DFT results

With r2SCAN+U, we obtain for WTaBa2O6 (space group Fm-3m) a vibrational free energy (50 K) of 56 meV/atom, a vibrational free energy (100 K) of 54 meV/atom, a vibrational free energy (200 K) of 42 meV/atom, a vibrational free energy (298 K) of 21 meV/atom, a vibrational free energy (600 K) of -80 meV/atom and a vibrational free energy (1000 K) of -271 meV/atom.
With r2SCAN, we obtain for ScAl7N8 (space group Cm) a vibrational free energy (50 K) of 94 meV/atom, a vibrational free energy (100 K) of 94 meV/atom, a vibrational free energy (200 K) of 91 meV/atom, a vibrational free energy (298 K) of 82 meV/atom, a vibrational free energy (600 K) of 26 meV/atom and a vibrational free energy (1000 K) of -100 meV/atom.
Calculations on V2YGdO8 (space group I-4m2) with r2SCAN yield a vibrational free energy (50 K) of 71 meV/atom, a vibrational free energy (100 K) of 70 meV/atom, a vibrational free energy (200 K) of 60 meV/atom, a vibrational free energy (298 K) of 43 meV/atom, a vibrational free energy (600 K) of -43 meV/atom and a vibrational free energy (1000 K) of -213 meV/atom.
With r2SCAN, we obtain for ZnS2O7 (space group P-1) a vibrational free energy (50 K) of 96 meV/atom, a vibrational free energy (100 K) of 94 meV/atom, a vibrational free energy (200 K) of 85 meV/atom, a vibrational free energy (298 K) of 70 meV/atom, a vibrational free energy (600 K) of -7 meV/atom and a vibrational free energy (1000 K) of -160 meV/atom.
With r2SCAN, we obtain for ordered Mg0.125Cd0.875O (space group P3m1) a vibrational free energy (50 K) of 50 meV/atom, a vibrational free energy (100 K) of 46 meV/atom, a vibrational free energy (200 K) of 31 meV/atom, a vibrational free energy (298 K) of 7 meV/atom, a vibrational free energy (600 K) of -106 meV/atom and a vibrational free energy (1000 K) of -313 meV/atom.
With r2SCAN, we obtain for IrCa3N3 (space group Cmcm) a vibrational free energy (50 K) of 55 meV/atom, a vibrational free energy (100 K) of 53 meV/atom, a vibrational free energy (200 K) of 42 meV/atom, a vibrational free energy (298 K) of 22 meV/atom, a vibrational free energy (600 K) of -77 meV/atom and a vibrational free energy (1000 K) of -264 meV/atom.
Calculations on 3R-InCuO2 with r2SCAN yield a vibrational free energy (50 K) of 58 meV/atom, a vibrational free energy (100 K) of 55 meV/atom, a vibrational free energy (200 K) of 42 meV/atom, a vibrational free energy (298 K) of 22 meV/atom, a vibrational free energy (600 K) of -79 meV/atom and a vibrational free energy (1000 K) of -270 meV/atom.
Calculations on CuMg2As2O8 (space group P-1) with r2SCAN yield a vibrational free energy (50 K) of 77 meV/atom, a vibrational free energy (100 K) of 75 meV/atom, a vibrational free energy (200 K) of 68 meV/atom, a vibrational free energy (298 K) of 53 meV/atom, a vibrational free energy (600 K) of -26 meV/atom and a vibrational free energy (1000 K) of -184 meV/atom.
Calculations on AlAsSe3 (space group C2/m) with r2SCAN+rVV10 yield a vibrational free energy (50 K) of 31 meV/atom, a vibrational free energy (100 K) of 25 meV/atom, a vibrational free energy (200 K) of 3 meV/atom, a vibrational free energy (298 K) of -30 meV/atom, a vibrational free energy (600 K) of -172 meV/atom and a vibrational free energy (1000 K) of -421 meV/atom.
Calculations on Zr3Ba8Sb4O24 (space group I4/mmm) with r2SCAN yield a vibrational free energy (50 K) of 57 meV/atom, a vibrational free energy (100 K) of 55 meV/atom, a vibrational free energy (200 K) of 43 meV/atom, a vibrational free energy (298 K) of 22 meV/atom, a vibrational free energy (600 K) of -77 meV/atom and a vibrational free energy (1000 K) of -266 meV/atom.
Calculations on beta-SrCN2 with r2SCAN yield a vibrational free energy (50 K) of 96 meV/atom, a vibrational free energy (100 K) of 93 meV/atom, a vibrational free energy (200 K) of 82 meV/atom, a vibrational free energy (298 K) of 63 meV/atom, a vibrational free energy (600 K) of -27 meV/atom and a vibrational free energy (1000 K) of -198 meV/atom.
With r2SCAN, we obtain for ε-W2C a vibrational free energy (50 K) of 58 meV/atom, a vibrational free energy (100 K) of 55 meV/atom, a vibrational free energy (200 K) of 40 meV/atom, a vibrational free energy (298 K) of 16 meV/atom, a vibrational free energy (600 K) of -93 meV/atom and a vibrational free energy (1000 K) of -293 meV/atom.
With r2SCAN, we obtain for Ho2SiO4Se (space group Pbcm) a vibrational free energy (50 K) of 68 meV/atom, a vibrational free energy (100 K) of 66 meV/atom, a vibrational free energy (200 K) of 55 meV/atom, a vibrational free energy (298 K) of 35 meV/atom, a vibrational free energy (600 K) of -59 meV/atom and a vibrational free energy (1000 K) of -238 meV/atom.
Calculations on BiGeSbO6 (space group P312) with r2SCAN yield a vibrational free energy (50 K) of 69 meV/atom, a vibrational free energy (100 K) of 67 meV/atom, a vibrational free energy (200 K) of 58 meV/atom, a vibrational free energy (298 K) of 41 meV/atom, a vibrational free energy (600 K) of -45 meV/atom and a vibrational free energy (1000 K) of -214 meV/atom.
Calculations on GaTaO4 (space group Cmmm) with r2SCAN yield a vibrational free energy (50 K) of 70 meV/atom, a vibrational free energy (100 K) of 69 meV/atom, a vibrational free energy (200 K) of 61 meV/atom, a vibrational free energy (298 K) of 45 meV/atom, a vibrational free energy (600 K) of -37 meV/atom and a vibrational free energy (1000 K) of -201 meV/atom.
Calculations on Tm2SrO4 (space group Pnma) with r2SCAN yield a vibrational free energy (50 K) of 53 meV/atom, a vibrational free energy (100 K) of 51 meV/atom, a vibrational free energy (200 K) of 39 meV/atom, a vibrational free energy (298 K) of 19 meV/atom, a vibrational free energy (600 K) of -82 meV/atom and a vibrational free energy (1000 K) of -273 meV/atom.
Calculations on CaGd2O4 (space group Pnma) with r2SCAN yield a vibrational free energy (50 K) of 50 meV/atom, a vibrational free energy (100 K) of 48 meV/atom, a vibrational free energy (200 K) of 36 meV/atom, a vibrational free energy (298 K) of 15 meV/atom, a vibrational free energy (600 K) of -89 meV/atom and a vibrational free energy (1000 K) of -284 meV/atom.
Calculations on OsOCl2 (space group Immm) with r2SCAN+rVV10 yield a vibrational free energy (50 K) of 54 meV/atom, a vibrational free energy (100 K) of 52 meV/atom, a vibrational free energy (200 K) of 39 meV/atom, a vibrational free energy (298 K) of 18 meV/atom, a vibrational free energy (600 K) of -87 meV/atom and a vibrational free energy (1000 K) of -281 meV/atom.
With r2SCAN, we obtain for WSb2O6 (space group P21) a vibrational free energy (50 K) of 64 meV/atom, a vibrational free energy (100 K) of 62 meV/atom, a vibrational free energy (200 K) of 51 meV/atom, a vibrational free energy (298 K) of 32 meV/atom, a vibrational free energy (600 K) of -63 meV/atom and a vibrational free energy (1000 K) of -244 meV/atom.
With r2SCAN, we obtain for Al4Bi2O9 (space group Pbam) a vibrational free energy (50 K) of 78 meV/atom, a vibrational free energy (100 K) of 77 meV/atom, a vibrational free energy (200 K) of 70 meV/atom, a vibrational free energy (298 K) of 56 meV/atom, a vibrational free energy (600 K) of -20 meV/atom and a vibrational free energy (1000 K) of -174 meV/atom.
With r2SCAN+U, we obtain for BaMnB2O5 (space group P21/c) a vibrational free energy (50 K) of 93 meV/atom, a vibrational free energy (100 K) of 91 meV/atom, a vibrational free energy (200 K) of 82 meV/atom, a vibrational free energy (298 K) of 66 meV/atom, a vibrational free energy (600 K) of -14 meV/atom and a vibrational free energy (1000 K) of -172 meV/atom.
With r2SCAN, we obtain for AlIrRuTi (space group F-43m) a vibrational free energy (50 K) of 44 meV/atom, a vibrational free energy (100 K) of 42 meV/atom, a vibrational free energy (200 K) of 30 meV/atom, a vibrational free energy (298 K) of 8 meV/atom, a vibrational free energy (600 K) of -99 meV/atom and a vibrational free energy (1000 K) of -299 meV/atom.
Calculations on CoGeTe3 (space group R-3) with r2SCAN+rVV10 yield a vibrational free energy (50 K) of 27 meV/atom, a vibrational free energy (100 K) of 22 meV/atom, a vibrational free energy (200 K) of 0.0 meV/atom, a vibrational free energy (298 K) of -34 meV/atom, a vibrational free energy (600 K) of -179 meV/atom and a vibrational free energy (1000 K) of -432 meV/atom.
With r2SCAN, we obtain for GaNiTa (space group F-43m) a vibrational free energy (50 K) of 36 meV/atom, a vibrational free energy (100 K) of 34 meV/atom, a vibrational free energy (200 K) of 19 meV/atom, a vibrational free energy (298 K) of -7 meV/atom, a vibrational free energy (600 K) of -127 meV/atom and a vibrational free energy (1000 K) of -345 meV/atom.